Crystal & Space group & Functional & Result \\
\hline
Al2YBN4 & #10 & PET-OMat-S (machine-learned potential) & cell volume 78.53 Å³; number of formula units Z 1 \\
NaTl-type InLi & - & MACE-MPA-0 (machine-learned potential) & cell volume 325.2 Å³; number of atoms in the cell 16 \\
WLu2Ba3O9 & #164 & r²SCANh & cell volume (Z = 1) 223.9 Å³ \\
MgCdSSe & P3m1 & GGA-PBEsol & cell volume 101.4 Å³; number of atoms in the cell 4 \\
In2PSb & #156 & r²SCAN+SOC & cell volume 484.5 Å³; number of formula units Z 4 \\
SnY4CSb & #63 & r²SCAN & cell volume (Z = 4) 725.8 Å³; volume per atom 25.92 Å³ \\
rock-salt ScS & - & r²SCAN & cell volume (8 atoms) 141.3 Å³ \\
NbZrPb2O6 & #123 & MACE-MPA-0 (machine-learned potential) & cell volume 143.8 Å³; number of formula units Z 1 \\
C34H24Te2 & #15 & r²SCAN+D4 & cell volume (Z = 4) 2473 Å³ \\
K2Te & #225 & HSE06 & cell volume (12 atoms) 550.7 Å³ \\
Mo3Zn2O8 & #186 & optB88-vdW & cell volume (Z = 2) 291.2 Å³ \\
Cu2AgK2SeS2 & #63 & r²SCAN+rVV10 & cell volume 809.0 Å³; number of formula units Z 4 \\
PdIr2Ru2Li & #123 & r²SCAN & cell volume (6 atoms) 81.66 Å³ \\
NaCl-type SrTe & - & r²SCAN+rVV10 & cell volume 297.2 Å³; number of atoms in the cell 8 \\
Cu3RbO2 & #164 & MACE-MPA-0 (machine-learned potential) & cell volume (6 atoms) 121.2 Å³ \\
Zn3Pd2Zr & #99 & GGA-PBEsol & cell volume (Z = 1) 90.94 Å³ \\